Simulation summary

* monoclinic Nb2O2(Se2O5)(SeO3)2 (space group Pc, #7): r2SCAN+rVV10 volume of the conventional unit cell (38 atoms) 535.4 Å³, volume per atom 14.09 Å³
* CrPSe2S2 (space group C2/m): r2SCAN+rVV10 volume of the conventional unit cell (Z = 4) 525.1 Å³, volume per atom 21.88 Å³
* chalcopyrite AgInSe2 (space group I-42d, #122): r2SCAN+rVV10 volume of the conventional unit cell (Z = 4) 441.6 Å³
* monoclinic In5NAs4 (space group Cm, #8): PBE volume of the conventional unit cell (20 atoms) 526.0 Å³, volume per atom 26.30 Å³
* MnSbSe4 (space group P2/m): r2SCAN+rVV10 volume of the conventional unit cell 142.2 Å³, number of formula units Z 1
* LaHfAs (space group P4/nmm): r2SCAN volume of the conventional unit cell 146.8 Å³, number of atoms in the cell 6
* orthorhombic MgZn3STe3 (space group Pmm2, #25): MS0 volume of the conventional unit cell 215.6 Å³, number of formula units Z 1
* rhombohedral MgCdScGa3O8 (space group R3m, #160): MACE-MPA-0 (machine-learned potential) volume of the conventional unit cell (hexagonal axes) 493.5 Å³, number of formula units Z 3